DFT results

Calculations on conduction-band electrons in Ag2HgGeS4 in #7 with r²SCAN + SOC (remark: The undoped crystal's own electrons and holes change the coefficient by 10 μV/K or more up to 10¹⁸ per cm³ at 900 K, and the second set's often at heavier doping and lower temperature too. Those values hang on the gap, and on giving electrons and holes the same relaxation time. r2SCAN usually makes a gap too narrow. HSE06 gives these bands a gap of 1.54 eV) yield a Seebeck coefficient at 300 K (doping 1e+18 per cm³) of -242 μV/K, a Seebeck coefficient at 300 K (doping 1e+19 per cm³) of -88 μV/K and a Seebeck coefficient at 300 K (doping 1e+20 per cm³) of -26 μV/K.

Calculations on conduction-band electrons in Ti2Sn3O10 in #35 with HSE06 + SOC yield a Seebeck coefficient at 300 K (doping 1e+18 per cm³) of -519 μV/K, a Seebeck coefficient at 300 K (doping 1e+19 per cm³) of -323 μV/K, a Seebeck coefficient at 300 K (doping 1e+20 per cm³) of -141 μV/K and a Seebeck coefficient at 300 K (doping 1e+21 per cm³) of -39 μV/K.

Calculations on p-type carriers in SrSbF5 in #57 with HSE06 + SOC yield a Seebeck coefficient at 300 K (doping 1e+18 per cm³) of 640 μV/K, a Seebeck coefficient at 300 K (doping 1e+19 per cm³) of 442 μV/K, a Seebeck coefficient at 300 K (doping 1e+20 per cm³) of 247 μV/K and a Seebeck coefficient at 300 K (doping 1e+21 per cm³) of 78 μV/K.

Calculations on holes in beta-V2O5 in P21/m with HSE06 + SOC yield a Seebeck coefficient at 300 K (doping 1e+18 per cm³) of 712 μV/K, a Seebeck coefficient at 300 K (doping 1e+19 per cm³) of 514 μV/K, a Seebeck coefficient at 300 K (doping 1e+20 per cm³) of 320 μV/K and a Seebeck coefficient at 300 K (doping 1e+21 per cm³) of 149 μV/K.

Calculations on conduction-band electrons in NaSi in #15 with r²SCAN + SOC yield a Seebeck coefficient at 300 K (doping 1e+18 per cm³) of -507 μV/K, a Seebeck coefficient at 300 K (doping 1e+19 per cm³) of -318 μV/K, a Seebeck coefficient at 300 K (doping 1e+20 per cm³) of -172 μV/K and a Seebeck coefficient at 300 K (doping 1e+21 per cm³) of -65 μV/K.

Calculations on p-type carriers in BiInTe in #62 with r²SCAN + SOC (remark: The undoped crystal's own electrons and holes change the coefficient by 10 μV/K or more up to 10¹⁹ per cm³ at 600 K and up to 10²⁰ at 900 K, and the second set's often at heavier doping and lower temperature too. Those values, of which some even have their sign reversed, hang on the gap, and on giving electrons and holes the same relaxation time. r2SCAN usually makes a gap too narrow. HSE06 gives these bands a gap of 0.37 eV) yield a Seebeck coefficient at 300 K (doping 1e+18 per cm³) of 463 μV/K, a Seebeck coefficient at 300 K (doping 1e+19 per cm³) of 277 μV/K, a Seebeck coefficient at 300 K (doping 1e+20 per cm³) of 119 μV/K and a Seebeck coefficient at 300 K (doping 1e+21 per cm³) of 27 μV/K.

With r²SCAN + SOC, we obtain for electrons in Na2CuP in Cmcm (remark: The undoped crystal's own electrons and holes change the coefficient by 10 μV/K or more up to 10¹⁸ per cm³ at 900 K, and the second set's often at heavier doping and lower temperature too. Those values hang on the gap, and on giving electrons and holes the same relaxation time. r2SCAN usually makes a gap too narrow. HSE06 gives these bands a gap of 1.31 eV) a Seebeck coefficient at 300 K (doping 1e+18 per cm³) of -393 μV/K, a Seebeck coefficient at 300 K (doping 1e+19 per cm³) of -206 μV/K, a Seebeck coefficient at 300 K (doping 1e+20 per cm³) of -76 μV/K and a Seebeck coefficient at 300 K (doping 1e+21 per cm³) of -35 μV/K.

With HSE06 + SOC, we obtain for conduction-band electrons in CaBi4S7 in #8 a Seebeck coefficient at 300 K (doping 1e+18 per cm³) of -388 μV/K, a Seebeck coefficient at 300 K (doping 1e+19 per cm³) of -200 μV/K and a Seebeck coefficient at 300 K (doping 1e+20 per cm³) of -54 μV/K.

Calculations on p-type carriers in CuScHfS4 in #74 with r²SCAN + SOC (remark: The undoped crystal's own electrons and holes change the coefficient by 10 μV/K or more up to 10¹⁸ per cm³ at 300 K, up to 10¹⁹ at 600 K and up to 10²⁰ at 900 K, and the second set's often at heavier doping and lower temperature too. Those values, of which some even have their sign reversed, hang on the gap, and on giving electrons and holes the same relaxation time. r2SCAN usually makes a gap too narrow. HSE06 gives these bands a gap of 0.89 eV) yield a Seebeck coefficient at 300 K (doping 1e+18 per cm³) of 397 μV/K, a Seebeck coefficient at 300 K (doping 1e+19 per cm³) of 319 μV/K, a Seebeck coefficient at 300 K (doping 1e+20 per cm³) of 163 μV/K and a Seebeck coefficient at 300 K (doping 1e+21 per cm³) of 51 μV/K.

With r²SCAN + SOC, we obtain for conduction-band electrons in InTe in #160 (remark: The undoped crystal's own electrons and holes change the coefficient by 10 μV/K or more up to 10¹⁸ per cm³ at 900 K, and the second set's often at heavier doping and lower temperature too. Those values hang on the gap, and on giving electrons and holes the same relaxation time. r2SCAN usually makes a gap too narrow. HSE06 gives these bands a gap of 0.90 eV) a Seebeck coefficient at 300 K (doping 1e+18 per cm³) of -446 μV/K, a Seebeck coefficient at 300 K (doping 1e+19 per cm³) of -252 μV/K, a Seebeck coefficient at 300 K (doping 1e+20 per cm³) of -94 μV/K and a Seebeck coefficient at 300 K (doping 1e+21 per cm³) of -31 μV/K.

Calculations on p-type carriers in beta-La2WO6 with DFT-HSE06 (remark: The holes are so heavy that they may hop rather than move in bands, which the calculation assumes) yield a Seebeck coefficient at 300 K (doping 1e+18 per cm³) of 727 μV/K, a Seebeck coefficient at 300 K (doping 1e+19 per cm³) of 528 μV/K, a Seebeck coefficient at 300 K (doping 1e+20 per cm³) of 329 μV/K and a Seebeck coefficient at 300 K (doping 1e+21 per cm³) of 124 μV/K.

With r²SCAN + SOC, we obtain for p-type carriers in KCuO in #139 (remark: The undoped crystal's own electrons and holes change the coefficient by 10 μV/K or more up to 10¹⁸ per cm³ at 900 K, and the second set's often at heavier doping and lower temperature too. Those values hang on the gap, and on giving electrons and holes the same relaxation time. r2SCAN usually makes a gap too narrow; The holes are so heavy that they may hop rather than move in bands, which the calculation assumes) a Seebeck coefficient at 300 K (doping 1e+18 per cm³) of 721 μV/K, a Seebeck coefficient at 300 K (doping 1e+19 per cm³) of 522 μV/K, a Seebeck coefficient at 300 K (doping 1e+20 per cm³) of 324 μV/K and a Seebeck coefficient at 300 K (doping 1e+21 per cm³) of 128 μV/K.